AgInI4 (space group I-4) by r2SCAN+rVV10 shifted to the HSE06 gap => optical absorption edge at 1 μm⁻¹ (direct transitions only) 2.85 eV, calculated absorption onset relative to the band gap 0.03 eV, optical absorption edge at 10 μm⁻¹ (direct transitions only) 3.32 eV, direct absorption coefficient at 589 nm 0.00 per μm, photovoltaic efficiency limit of a 0.5 μm film from direct optical transitions 6.4 %
trigonal iron neptunium bromide FeNpBr6 (space group No. 162) by r2SCAN+U+rVV10 shifted to the HSE06 gap => optical absorption edge at 1 μm⁻¹ (direct transitions only) 3.07 eV, calculated absorption onset relative to the band gap 0.35 eV, optical absorption edge at 10 μm⁻¹ (direct transitions only) 3.21 eV, direct absorption coefficient at 589 nm 0.00 per μm, photovoltaic efficiency limit of a 0.5 μm film from direct optical transitions 3.9 %